| crystal | space group | case | functional | result |
|---|---|---|---|---|
| Ni5GaB2 | #71 | - | r2SCAN meta-GGA | energy above the hull (EAH) 57 meV per atom; E_coh 5.08 eV per atom; N(EF) 0.41 per eV per atom; band value of the electronic specific heat coefficient 7.84 mJ/(mol K²); ρ 7.99 g/cm3 |
| CoPtAg2Al4 | #99 | - | PBEsol+DMFT | Sommerfeld coefficient γ 12.288 mJ/(mol K²) |
| Co2NiAl | #225 | ε = +1.6% along [111], all other strain components zero | PBEsol+DMFT | Sommerfeld coefficient γ 54.12 mJ/(mol K²) |
| YPdGe3 | #65 | - | r2SCAN meta-GGA | energy above the hull (EAH) 59 meV per atom; E_coh 4.56 eV per atom; N(EF) 0.24 per eV per atom; band value of the electronic specific heat coefficient 2.85 mJ/(mol K²); ρ 7.01 g/cm3 |
| Mg6Pd2Ag | #164 | - | r2SCAN meta-GGA | energy above the hull (EAH) 41 meV per atom; E_coh 2.74 eV per atom; N(EF) 0.34 per eV per atom; band value of the electronic specific heat coefficient 7.20 mJ/(mol K²); ρ 4.79 g/cm3 |
| Ruddlesden-Popper Ba2SnO4 | - | - | r2SCAN meta-GGA | constant-volume heat capacity (Cv, 50 K) 36.4 J/(mol K); constant-volume heat capacity (Cv, 100 K) 81.2 J/(mol K); constant-volume heat capacity (Cv, 200 K) 128.1 J/(mol K); constant-volume heat capacity (Cv, 298 K) 148.4 J/(mol K); constant-volume heat capacity (Cv, 600 K) 166.6 J/(mol K); constant-volume heat capacity (Cv, 1000 K) 171.5 J/(mol K) |
| Y3MgPd12 | #123 | - | r2SCAN meta-GGA | energy above the hull (EAH) 11 meV per atom; E_coh 4.72 eV per atom; N(EF) 0.65 per eV per atom; band value of the electronic specific heat coefficient 24.5 mJ/(mol K²); ρ 9.75 g/cm3 |
| chalcopyrite MgSiAs2 | - | element: Mg | r2SCAN+rVV10, harmonic | edge wavenumber ratio ν_high/ν_low for the first gap in the r2SCAN lattice vibration spectrum (1 in the absence of a gap) 1.16; r2SCAN-calculated energy of zero-point motion 42.8 meV per atom; DFT (r2SCAN) vibrational entropy at T = 298 K 112.8 J/(mol K); magnesium phonon band centre ωav (r2SCAN) 243 cm^-1; ⟨F⟩_Mg (r²SCAN) 95 N/m; square root of the one-axis MSD of magnesium atoms at 0 K calculated with the r²SCAN functional 0.0607 Å |
| IrSb | P63/mmc | - | r2SCAN meta-GGA | S_298.15 82.94 J/(mol K) |
| YCoSi2 | #63 | - | r2SCAN meta-GGA | vibrational entropy at 50 K 6.4 J/(mol K); vibrational entropy at 100 K 27.6 J/(mol K); vibrational entropy at 200 K 71.6 J/(mol K); vibrational entropy at 298 K 104.8 J/(mol K); vibrational entropy at 600 K 170.4 J/(mol K); vibrational entropy at 1000 K 220.4 J/(mol K) |
| Al4Ni3Ag | P-4m2 | -0.8% uniaxial strain along [001] | PBEsol+DMFT | Sommerfeld coefficient γ 9.536 mJ/(mol K²) |
| La2OsPtP2O2 | #115 | - | r2SCAN meta-GGA | energy above the hull (EAH) 40 meV per atom; E_coh 6.35 eV per atom; N(EF) 0.28 per eV per atom; band value of the electronic specific heat coefficient 5.20 mJ/(mol K²); ρ 8.96 g/cm3; energy of formation including the spin-orbit interaction -2.078 eV per atom |
| Cu3Ni | #221 | - | DFT (PBEsol) | lowest q = 0 optical phonon frequency ν_opt (minus sign if imaginary) 188.4 cm^-1; direction-averaged CLTE at 300 K 12.51 ×10⁻⁶ K⁻¹; thermodynamic Grüneisen parameter γth at 300 K 1.982; isobaric heat capacity at 300 K 96.28 J/(mol K); S_298.15 118.16 J/(mol K) |
| Nb2Ni2Ru | #127 | - | r2SCAN meta-GGA | energy above the hull (EAH) 72 meV per atom; E_coh 5.91 eV per atom; N(EF) 0.62 per eV per atom; band value of the electronic specific heat coefficient 7.25 mJ/(mol K²); ρ 9.55 g/cm3 |
| ThCr2Si2-type BaZn2As2 | - | - | r2SCAN meta-GGA | energy above the hull (EAH) 28 meV per atom; E_coh 2.96 eV per atom; N(EF) 0.007 per eV per atom; band value of the electronic specific heat coefficient 0.080 mJ/(mol K²); ρ 6.02 g/cm3 |
| TiRuGe | #189 | - | r2SCAN meta-GGA | energy above the hull (EAH) 55 meV per atom; E_coh 5.63 eV per atom; N(EF) 0.60 per eV per atom; band value of the electronic specific heat coefficient 4.23 mJ/(mol K²); ρ 8.22 g/cm3 |
| CaMgS2 | R-3m | - | PET-OMAD-S (machine-learned potential) | lowest q = 0 optical phonon frequency ν_opt (minus sign if imaginary) 176.9 cm^-1; direction-averaged CLTE at 300 K 14.51 ×10⁻⁶ K⁻¹; CTE perpendicular to c at 300 K 15.63 ×10⁻⁶ K⁻¹; linear expansion coefficient α∥c at 300 K 12.28 ×10⁻⁶ K⁻¹; thermodynamic Grüneisen parameter γth at 300 K 1.535; isobaric heat capacity at 300 K 93.16 J/(mol K) |
| ScWB2 | #13 | - | r2SCAN meta-GGA | energy above the hull (EAH) 103 meV per atom; E_coh 6.67 eV per atom; N(EF) 0.30 per eV per atom; band value of the electronic specific heat coefficient 2.84 mJ/(mol K²); ρ 9.29 g/cm3; energy of formation including the spin-orbit interaction -0.565 eV per atom |
| NiSi2 | #58 | - | PBEsol+DMFT | Sommerfeld coefficient γ 2.421 mJ/(mol K²) |
| Ba2Mg3O5 | #59 | - | PET-MAD, harmonic, at constant volume, on a structure that the potential relaxed and DFT didn't | harmonic heat capacity at 298 K by a learned potential 202 J/(mol K) |
| Y2Ni4GaGe3 | #115 | - | r2SCAN meta-GGA | energy above the hull (EAH) 0.0 meV per atom; E_coh 4.85 eV per atom; N(EF) 0.54 per eV per atom; band value of the electronic specific heat coefficient 12.7 mJ/(mol K²); ρ 7.38 g/cm3 |
| ordered Hf0.2Zr0.4Ti0.4N(001) | #71 | thickness t = 15.6 Å | PBEsol+DMFT | Sommerfeld coefficient γ 2.628 mJ/(mol K²) |
| D019 Fe3Ga | - | - | PBEsol+DMFT | Sommerfeld coefficient γ 82.00 mJ/(mol K²) |
| TiV3O9 | #15 | - | r2SCAN meta-GGA | energy above the hull (EAH) 40 meV per atom; E_coh 6.09 eV per atom; N(EF) 0.17 per eV per atom; band value of the electronic specific heat coefficient 5.1 mJ/(mol K²); ρ 2.86 g/cm3 |